Computed values

- LiLu$_2$AgO$_4$ in P2/m: r2SCAN+rVV10 unit cell volume 221.6 Å³, number of atoms in the cell 16
- Ru$_2$Rh$_3$Pt$_2$ in C2/m: r²SCAN volume of the conventional unit cell (Z = 2) 197.1 Å³
- zinc sulphide in Pnma: r²SCAN unit-cell volume (8 atoms) 170.0 Å³, volume per atom 21.25 Å³
- Ca6In2O in Fm-3m: SevenNet-l3i5 (machine-learned potential) unit cell volume (36 atoms) 987.2 Å³
- fcc palladium: GGA-PBE volume of the unit cell (4 atoms) 61.22 Å³
- Ba$_2$CoSbO$_6$ in C2/c: GGA-PBEsol unit-cell volume (40 atoms) 523.2 Å³, volume per atom 13.08 Å³
- Co$_4$Al$_3$Ga$_5$ in P$\bar{4}$3m: GGA-PBEsol unit cell volume (12 atoms) 174.5 Å³
- V$_3$Te$_4$ in P6$_3$/m: PET-MAD-S 1.6 (machine-learned potential) cell volume V 326.9 Å³, number of atoms in the cell 14
- YNiAl3 in Pnma: r²SCAN unit cell volume 346.8 Å³, number of formula units Z 4, volume per atom 17.34 Å³
- Au$_3$Zn$_7$ in C2/m: r²SCAN cell volume 300.4 Å³, number of formula units Z 2, volume per atom 15.02 Å³
- NaBaHfNbO6 in F-43m: r²SCAN unit cell volume 537.3 Å³, number of atoms in the cell 40, volume per atom 13.43 Å³
- YbWF6 in Fm-3m: HSE volume of the conventional unit cell (Z = 4) 622.6 Å³, volume per atom 19.46 Å³
- Ni$_4$Co$_2$AuIn$_3$ in Pm: GGA-PBEsol cell volume (Z = 1) 150.7 Å³
- Y$_2$SeS in R3m: r²SCAN volume of the unit cell (hexagonal axes) 272.8 Å³, number of formula units Z 3
- Ru$_3$Cu$_2$Co$_7$ in P3m1: PET-OMat-S (machine-learned potential) unit cell volume (12 atoms) 143.5 Å³
- La$_2$Mn$_3$Ge$_2$Si$_4$ in Cmcm: GGA-PBE volume of the unit cell 824.1 Å³, number of atoms in the cell 44
- MgZnS$_2$ in P3m1: GGA-PBEsol conventional cell volume 83.46 Å³, number of formula units Z 1
- Ba$_2$AgAu$_6$ in P31m: r²SCAN volume of the unit cell 1798 Å³, number of atoms in the cell 72
- Cs2Zn2(SO4)3 in P1: r²SCAN cell volume V (19 atoms) 357.2 Å³
- K$_4$P$_3$ in Cmcm: PET-OMat-S (machine-learned potential) unit cell volume (Z = 4) 864.7 Å³
- IrCrO$_4$ in Cmmm: GGA-PBE (remark: not the ground state) unit cell volume (12 atoms) 123.6 Å³
- KRhF$_6$ in R$\bar{3}$: r2SCAN+D3(BJ)-ATM cell volume (hexagonal axes, 24 atoms) 377.7 Å³
- K$_5$Cl$_4$I in P4/mmm: PET-OMAD-S (machine-learned potential) cell volume 324.5 Å³, number of formula units Z 1
- VNiP in P-62m: r²SCAN unit cell volume 105.0 Å³, number of atoms in the cell 9
- ZrTaS$_4$ in P2/m: PBE+D3(BJ) volume of the unit cell 119.6 Å³, number of formula units Z 1
- Sc$_3$Te$_4$ in R3m: r2SCAN+rVV10 cell volume V (hexagonal axes, Z = 3) 603.3 Å³
- In$_2$Al$_2$PAs$_3$ in R3m: HSE volume of the conventional unit cell (hexagonal axes) 598.7 Å³, number of formula units Z 3, volume per atom 24.95 Å³
- La$_3$PAs$_2$ in Immm: PET-OMat-S (machine-learned potential) unit cell volume (12 atoms) 348.4 Å³, volume per atom 29.03 Å³
- SnGeO$_4$ in Cmmm: rev-vdW-DF2 unit-cell volume (12 atoms) 135.4 Å³
- TaTi$_2$Al$_6$ in C222: r²SCAN unit cell volume 298.9 Å³, number of formula units Z 2, volume per atom 16.61 Å³
- CaCuP2O7 in P21/c: PBE0 volume of the unit cell 526.7 Å³, number of atoms in the cell 44, volume per atom 11.97 Å³
- Pt$_2$CdZn in P4/mmm: r²SCAN volume of the unit cell 62.20 Å³, number of atoms in the cell 4